First-principles data

Al7 As6 N1 (space group R3, no. 146) by r2SCAN+D3(BJ)-ATM -> cell volume V (hexagonal axes, 42 atoms) 850.3 Å³
Mg2 N6 Si3 Zn1 (space group Cm, no. 8) by DFT (PBE) -> unit cell volume (24 atoms) 262.8 Å³
rock-salt CoO by HSEsol -> unit cell volume 74.24 Å³, number of formula units Z 4
Hg3 Se4 Te2 Zn3 (space group P3m1, no. 156) by Stillinger-Weber (force field) -> unit-cell volume 326.0 Å³, number of formula units Z 1
Bi4 Ge1 Se8 Sn1 (space group C2/m, no. 12) by DFT-LDA -> volume of the unit cell 732.6 Å³, number of formula units Z 2, volume per atom 26.16 Å³
Ca1 In2 Pd2 (space group P2_1/m, no. 11) by r2SCAN meta-GGA -> conventional cell volume 217.0 Å³, number of formula units Z 2, volume per atom 21.70 Å³
B2 Co5 Sc2 V1 (space group P4/mbm, no. 127) by DFT (PBE) -> unit cell volume (Z = 2) 225.0 Å³
F6 K1 Ta1 (space group R-3, no. 148) by r2SCAN meta-GGA -> volume of the conventional unit cell (hexagonal axes) 565.4 Å³, number of formula units Z 3
F6 Ti1 Y1 (space group Immm, no. 71) by r2SCAN+U -> unit cell volume 285.8 Å³, number of formula units Z 2
Ba1 Fe2 N4 O14 (space group C2/c, no. 15) by DFT (PBEsol) -> cell volume (Z = 4) 1118 Å³, volume per atom 13.30 Å³
CdZn2Ge3As2P4 (space group Fdd2) by r2SCAN meta-GGA -> cell volume V 2070 Å³, number of atoms in the cell 96
Ga1 Zr1 (space group P4/mmm, no. 123) by DFT (PBEsol) -> volume of the unit cell 36.34 Å³, number of formula units Z 1
Chevrel phase HoMo6S8 by r2SCAN+rVV10 -> conventional cell volume (hexagonal axes) 801.9 Å³, number of atoms in the cell 45
cubic CsSnCl3 by PET-OMat-S (machine-learned potential) -> unit cell volume (Z = 1) 179.0 Å³
As1 Cd1 Cs2 Mg1 Sb1 (space group I2_12_12_1, no. 24) by DFT (PBEsol) -> cell volume V 791.3 Å³, number of formula units Z 4
Ca2 Ga5 Zn3 (space group P-4m2, no. 115) by r2SCAN+rVV10 -> unit-cell volume (10 atoms) 186.5 Å³
Ho1 Ir1 (space group Pm-3m, no. 221) by HSE06+D3 -> cell volume 36.98 Å³, number of atoms in the cell 2, volume per atom 18.49 Å³
Ga2 In4 Sr3 (space group C2/m, no. 12) by MACE-MPA-0 (machine-learned potential) -> cell volume V (Z = 2) 527.1 Å³
In2 S1 Sn1 Te2 (space group P3m1, no. 156) by r2SCAN meta-GGA -> unit cell volume 172.2 Å³, number of formula units Z 1
CdHg2Zn2S5 (space group R3m) by DFT-LDA -> volume of the conventional unit cell (hexagonal axes, 30 atoms) 662.7 Å³
MgLa2SiO6 (space group P4/mmm) by r2SCAN meta-GGA -> unit cell volume 110.4 Å³, number of formula units Z 1, volume per atom 11.04 Å³
α-LiMgN (space group F-43m, no. 216) by MACE-MPA-0 (machine-learned potential) -> unit cell volume (Z = 4) 127.2 Å³
Ni4 Rh1 Ti1 (space group P6/mmm, no. 191) by r2SCAN meta-GGA -> unit cell volume 70.74 Å³, number of atoms in the cell 6
Ta24W7Bi (space group Fm-3m) by r2SCAN meta-GGA -> cell volume V 2254 Å³, number of formula units Z 4